Formula & Space group & Functional & Conventional cell volume (Z = 2) [Å³] \\
\hline
AgLi$_2$AsSeS$_3$ & Cm & HSE06 & 347.5 \\